Computed values

When Sr4LaFe4CrO15 (Cm) is calculated with r²SCAN+U shifted to the HSE06 gap, the refractive index at 589 nm (along b) is 2.27, the refractive index at 589 nm (nearly perpendicular to the bc plane) is 3.27 and the refractive index at 589 nm (at 7° from c) is 3.72. When Na2TiO2F (C2/m) is calculated with r²SCAN+U shifted to the HSE06 gap, the refractive index at 589 nm (at 8° from c) is 1.72, the refractive index at 589 nm (nearly perpendicular to the bc plane) is 1.90 and the refractive index at 589 nm (along b) is 1.97.